According to MACE-MPA-0 (machine-learned potential), the Ca-Cu-Zn compound Ca2Cu2Zn (Immm, no. 71) has a volume of the conventional unit cell (Z = 2) of 211.5 Å³ and a volume per atom of 21.15 Å³.
At the r2SCAN+D3(BJ) level, the La-Ag-In compound La2Ag3In (Cm, no. 8) shows a unit-cell volume of 296.8 Å³, a number of formula units Z of 2 and a volume per atom of 24.74 Å³.
According to PBEsol, TiRuO3 (R-3) has a cell volume V (hexagonal axes, Z = 6) of 305.6 Å³ and a volume per atom of 10.19 Å³.
At the PBE level, zinc tin telluride (ZnSn3Te4) (Pm-3m, no. 221) shows a unit cell volume (8 atoms) of 246.3 Å³.